Computed values

When Zr2RuI2 (R-3m) is calculated with r2SCAN+rVV10, the unit-cell volume (hexagonal axes) is 406.1 Å³ and the number of atoms in the cell is 15.

We ran r2SCAN meta-GGA on zirconium cobalt (Pnma) and found that its cell volume V is 130.2 Å³ and its number of atoms in the cell is 8.

We ran rev-vdW-DF2 on B2 FeCo (Pm-3m) and found that its volume of the unit cell (Z = 1) is 22.33 Å³.

When Ta3Nb3Ir2 (R32) is calculated with DFT (PBEsol), the cell volume V (hexagonal axes) is 401.2 Å³ and the number of formula units Z is 3.

We ran HSE06 hybrid DFT on vacancy-ordered double perovskite cesium tellurium iodide and found that its conventional cell volume is 1720 Å³ and its number of formula units Z is 4.

When Na4SrAs2 (R-3m) is calculated with r2SCAN+rVV10, the unit cell volume (hexagonal axes, Z = 3) is 525.6 Å³ and the volume per atom is 25.03 Å³.

When Y3C4I2 (C2) is calculated with rev-vdW-DF2, the unit cell volume (18 atoms) is 373.9 Å³ and the volume per atom is 20.77 Å³.

We ran PET-MAD-S 1.6 (machine-learned potential) on Y3Sc3SiSe3S2 (P1) and found that its cell volume (12 atoms) is 257.6 Å³.

We ran DFT (PBE) on TaSbNbAsO10 (Amm2) and found that its unit cell volume (28 atoms) is 452.2 Å³.

When In6PAs2Sb3 (P3m1) is calculated with PET-MAD-S 1.6 (machine-learned potential), the unit-cell volume is 373.1 Å³, the number of formula units Z is 1 and the volume per atom is 31.10 Å³.

When MoSiC2 (P6_3mc) is calculated with DFT (PBEsol), the volume of the conventional unit cell (Z = 2) is 91.97 Å³ and the volume per atom is 11.50 Å³.

We ran r2SCAN meta-GGA on CsRbH2Cl4 (I422) and found that its volume of the conventional unit cell (16 atoms) is 455.5 Å³ and its volume per atom is 28.47 Å³.

We ran r2SCAN+D3(BJ) on TaSnS2Se2 (Pm) and found that its cell volume (6 atoms) is 142.9 Å³.

We ran DFT-LDA on Ba4SSe3 (R-3m) and found that its unit cell volume (hexagonal axes, 24 atoms) is 799.1 Å³.

When Cs2YInF6 (Fm-3m) is calculated with r2SCAN meta-GGA, the unit-cell volume (40 atoms) is 880.0 Å³.

We ran r2SCAN meta-GGA on RhPd2PtGa2 (Pmc2_1) and found that its unit-cell volume is 173.4 Å³ and its number of formula units Z is 2.

When La5Ga2Ge (I4/mcm) is calculated with r2SCAN meta-GGA, the volume of the unit cell is 943.0 Å³, the number of atoms in the cell is 32 and the volume per atom is 29.47 Å³.

We ran r2SCAN meta-GGA on Cs2MgBrClI2 (Immm) and found that its conventional cell volume (14 atoms) is 546.9 Å³ and its volume per atom is 39.07 Å³.

When BaPbRhGe2 (I4mm) is calculated with vdW-DF2, the unit cell volume (Z = 2) is 272.2 Å³.

We ran MACE-MPA-0 (machine-learned potential) on Sr4Ir2Cd3In (Cm) and found that its volume of the conventional unit cell is 583.1 Å³ and its number of atoms in the cell is 20.

We ran r2SCAN meta-GGA on Rb3Mo7S14F3 (P-1) and found that its unit cell volume is 1178 Å³ and its number of formula units Z is 2.

When cubic perovskite CsCdBr3 (Pm-3m) is calculated with DFT (PBE), the unit cell volume is 178.1 Å³ and the number of atoms in the cell is 5.

When Ta2W3N5 (P-6m2) is calculated with DFT (PBEsol), the unit cell volume is 102.8 Å³, the number of formula units Z is 1 and the volume per atom is 10.28 Å³.

When BaRuSi (P4/nmm) is calculated with DFT (PBE), the cell volume (Z = 2) is 175.7 Å³.

We ran rVV10 on n = 2 Ruddlesden–Popper Sr3Ti2O7 and found that its unit cell volume (24 atoms) is 318.7 Å³.

We ran mBEEF on CaLaAuGa (F-43m) and found that its volume of the unit cell is 408.6 Å³ and its number of atoms in the cell is 16.

When LuCoSn4 (Cmmm) is calculated with DFT (PBE), the cell volume is 548.4 Å³, the number of formula units Z is 4 and the volume per atom is 22.85 Å³.

When Li3PdGa2Al3 (P-62m) is calculated with BEEF-vdW, the unit cell volume (Z = 1) is 141.6 Å³ and the volume per atom is 15.74 Å³.

We ran r2SCAN meta-GGA on La2Cu4AlGe3 (P-4m2) and found that its cell volume V is 180.7 Å³ and its number of formula units Z is 1.

When Sc2TeSe (R3m) is calculated with r2SCAN meta-GGA, the cell volume V (hexagonal axes) is 273.2 Å³, the number of atoms in the cell is 12 and the volume per atom is 22.76 Å³.

We ran r2SCAN meta-GGA on YPdPt4 (P-6m2) and found that its unit cell volume (6 atoms) is 107.7 Å³ and its volume per atom is 17.95 Å³.

We ran DFT (PBEsol) on AcKSe2 (R-3m) and found that its unit cell volume (hexagonal axes) is 401.8 Å³ and its number of formula units Z is 3.